Simulation summary

According to optB88-vdW, Ti₆In₂N in P3̄m1 (under 4.5 GPa pressure) has a mean density of states in a window of roughly ±0.2 eV centred on EF of 1.186 states/eV per atom.

At the DFT (r2SCAN) level, Mg₁₄ZrAl in P6̄m2 shows an average net Bader charge per Mg atom of 0.64 e, an average net Bader charge per Zr atom of -5.54 e and an average net Bader charge per Al atom of -3.13 e.

According to optB88-vdW, calcite calcium carbonate in R3̄c has a computed min. direct gap of 5.16 eV.

According to DFT (r2SCAN), MgGaSn₂ in P4/mmm has a volume of 23.1 A^3/atom.

At the r²SCAN+rVV10 with HSE06 band edges level, the orthorhombic BiVO₄(010)/Ca₃VN₃(100) heterojunction shows a ΔEv (BiVO₄ relative to Ca₃VN₃) of -2.64 eV.

At the r²SCAN+rVV10 level, an YPt₃(100)/MgO(100) junction shows a minimum interfacial distance of 2.35 Å and an interface dipole of 2.17 eV.

According to optB88-vdW, SnGeSeTe in P21/m has an average electron effective mass of 0.20 m₀.

According to hybrid DFT (HSE06), Rh₂Ni₃ in Immm (remark: doubtful: the cell isn't fully relaxed) has a magnetic moment per atom of 0.99 μ_B/atom.

At the r²SCAN+rVV10 level, Ca₂Ni₃O₈ in C2/m shows a formation energy of -1.75 eV/atom.

At the PET-OMat-S+D3(BJ) (machine-learned potential) level, ordered Ga₀.₅Al₀.₅Sb in C2/m shows a wavenumber of the lowest-lying optical phonon at the Brillouin zone centre (negative if imaginary) of 30.54 cm^-1, a directionally averaged lattice thermal conductivity κL at 300 K of 11.80 W/mK and a mean κ_lat of the monoisotopic crystal at T = 300 K of 11.97 W/mK.

At the r²SCAN+rVV10 shifted to the HSE06 gap level, GaH₂Br₅ in P1 shows a RI at 589 nm (32° from the c axis) of 1.80, an index of refraction at 589 nm along a principal axis tilted 25° from b of 1.83 and a principal refractive index at 589 nm (44° from a) of 1.96.

At the DFT (r2SCAN) level, Sc3MnGa2 in Cmmm shows a magnetic moment per atom of 0.49 μ_B/atom.